{"compound": "orthorhombic Cu2Si", "space_group": "Immm, No. 71", "method": "PET-OMAD-S (machine-learned potential)", "unit cell volume [Å³]": 71.16, "number of formula units Z": 2}
{"compound": "monoclinic Nb4CuNiAl6", "space_group": "P2/m, No. 10", "method": "PET-OMat-S (machine-learned potential)", "unit cell volume (12 atoms) [Å³]": 182.1}
{"compound": "tetragonal Pb4SeSTe2", "space_group": "P4/mmm, No. 123", "method": "PET-MAD-S 1.6 (machine-learned potential)", "unit cell volume (8 atoms) [Å³]": 254.4, "volume per atom [Å³]": 31.81}
{"compound": "trigonal V2C", "space_group": "P-3m1, No. 164", "method": "PET-OMAD-S (machine-learned potential)", "unit cell volume [Å³]": 31.68, "number of formula units Z": 1, "volume per atom [Å³]": 10.56}
{"compound": "orthorhombic CeIBr2", "space_group": "Cmcm, No. 63", "method": "r2SCAN+U", "unit cell volume (Z = 4) [Å³]": 558.9, "volume per atom [Å³]": 34.93}
{"compound": "monoclinic TlGaSSe", "space_group": "C2/m, No. 12", "method": "rVV10", "unit cell volume (Z = 4) [Å³]": 413.7}
{"compound": "C6H4O4N2·2H2O", "space_group": "P-1", "method": "r2SCAN+rVV10", "unit cell volume (22 atoms) [Å³]": 186.3}
{"compound": "monoclinic Sc6GeS5", "space_group": "C2/m, No. 12", "method": "r2SCAN", "unit cell volume (24 atoms) [Å³]": 438.2}
{"compound": "hexagonal SrAlSi", "space_group": "P-6m2, No. 187", "method": "PBE", "unit cell volume [Å³]": 74.96, "number of atoms in the cell": 3}
{"compound": "SrIr2SiGe", "space_group": "I4mm", "method": "MACE-MPA-0 (machine-learned potential)", "unit cell volume (10 atoms) [Å³]": 190.1, "volume per atom [Å³]": 19.01}
{"compound": "orthorhombic PbGe2Si2", "space_group": "Imm2, No. 44", "method": "LDA", "unit cell volume (Z = 4) [Å³]": 469.0}
{"compound": "orthorhombic Ge4Se3Te", "space_group": "Cmmm, No. 65", "method": "r2SCAN+SOC", "unit cell volume [Å³]": 372.6, "number of atoms in the cell": 16}
{"compound": "SnPb3SeTe3", "space_group": "R3m", "method": "LDA", "unit cell volume (hexagonal axes, 24 atoms) [Å³]": 728.8}
{"compound": "trigonal VHfWC3", "space_group": "P-3m1, No. 164", "method": "PET-OMAD-S (machine-learned potential)", "unit cell volume (12 atoms) [Å³]": 124.0, "volume per atom [Å³]": 10.33}
{"compound": "1T-SnS2", "method": "r2SCAN0", "unit cell volume (3 atoms) [Å³]": 72.72}
{"compound": "Ge9Si", "space_group": "I-4m2", "method": "PBE", "unit cell volume [Å³]": 474.7, "number of formula units Z": 2}